First-principles data

When SnFr2As2S6 (P-3m1) is calculated with r²SCAN+rVV10 shifted to the HSE06 gap, the calculated optical absorption onset relative to E_g is 0.83 eV, the photon energy at which the direct absorption coefficient reaches 10 μm⁻¹ is 3.20 eV, the direct optical absorption coefficient α at λ = 589 nm is 3.7 per μm and the ideal solar conversion efficiency of a 0.5 micron thick PV cell without phonon-assisted absorption is 12.1 %.
We ran r²SCAN on InLa3S6 (P2_12_12) and found that its volumetric mass density is 4.93 g/cm^3. In the lab, InLa3S6 (P21212) shows a density of 5.2 g/cm³ (InLa3S6 type, single crystal, directly measured density).
When the point defect C_O in La3ONS2 (C2/m) (optimal growth conditions for forming the defect) is calculated with r²SCAN with HSE06 band edges (remark: further charges may be stable), the formation energy at the VBM for charge state +4 is -5.23 eV, the formation energy at the VBM for charge state +3 is -3.23 eV, the formation energy at the VBM for charge state +2 is -1.82 eV, the formation energy at the VBM for charge state +1 is 0.38 eV, the formation energy at the VBM for charge state 0 is 3.25 eV and the formation energy at the VBM for charge state -1 is 4.98 eV.
When the BiRuSc2 (110) surface (P4/mmm) (4.6 Å thick layer) is calculated with HSE06, the density of states within about 0.2 eV of the Fermi energy is 0.548 states/eV per atom.
When AuPtMgLa (R3m) is calculated with r²SCAN, the magnitude of the Mg quadrupole coupling constant is 12.3 MHz and the highest pure quadrupole resonance frequency of magnesium is 3.68 MHz.
When WEr2O6 (P2/c) is calculated with r²SCAN, the rigidity modulus is 85.9 GPa, the elastic modulus is 222 GPa, the Poisson's ratio ν is 0.29, the volumetric mass density is 9.38 g/cm^3, the B is 176 GPa and the Ranganathan–Ostoja-Starzewski anisotropy index is 0.18.
We ran HSE06 on VZn (P21/m) (remark: doubtful) and found that its mean Fermi velocity ⟨v_F⟩ is 3.300 10⁵ m/s.
We ran r²SCAN on CoNiCa2N2 (P4_2/mnm) and found that its volumetric mass density is 4.26 g/cm^3, its cohesive energy is 4.58 eV per atom and its Fermi-level density of states is 0.233 per eV per atom.
When Cr2Cs3Cl9 (P6_3/mmc) is calculated with r²SCAN+U+rVV10, the Cs RMS displacement per axis at 0 K is 0.049 Å, the Cr RMS displacement per axis at 0 K is 0.047 Å and the Cl RMS displacement per axis at 0 K is 0.061 Å.
When BaCuCO3F2 (P6_3/m) is calculated with r²SCAN, the bulk modulus B is 73 GPa.
We ran HSE06+SOC on conduction-band electrons in Cu3Ba2P4 (Ibam) and found that its Seebeck coefficient at 300 K and a carrier concentration of 1e+18 cm⁻³ is -2 μV/K, its Seebeck coefficient at 300 K and a carrier concentration of 1e+19 cm⁻³ is -2 μV/K, its Seebeck coefficient at 300 K and a carrier concentration of 1e+20 cm⁻³ is -1 μV/K and its Seebeck coefficient at 300 K and a carrier concentration of 1e+21 cm⁻³ is 6 μV/K.
When KLiHgS2 (I-4m2) is calculated with LDA, the E_form is -1.1 eV per atom.
When W2CrIr9 (P4/mmm) is calculated with r²SCAN, the tungsten 5d occupation number per atom is 4.8, the E_F-referenced center of mass of the occupied W 5d partial DOS is -4.15 eV, the chromium 3d occupation number per atom is 4.9, the E_F-referenced center of mass of the occupied Cr 3d partial DOS is -2.25 eV, the iridium 5d occupation number per atom is 7.9 and the E_F-referenced center of mass of the occupied Ir 5d partial DOS is -3.86 eV.
When Al3Cu2Ba (P6/mmm) is calculated with GGA-PBEsol (remark: without LO-TO splitting), the highest phonon wavenumber at q = 0 (without LO–TO splitting) is 319 cm⁻¹.
We ran GGA-PBEsol on TlBiSeTe (P-6m2) and found that its lowest zone-center optical phonon frequency (negative if imaginary) is 26.94 cm⁻¹.
When conduction-band electrons in TaBiBa2O6 (C2/m) is calculated with r²SCAN+SOC, the maximum PF/τ at 300 K is 10 ×10¹⁰ W/(m K² s), the maximum PF/τ at 600 K is 31 ×10¹⁰ W/(m K² s) and the maximum PF/τ at 900 K is 51 ×10¹⁰ W/(m K² s).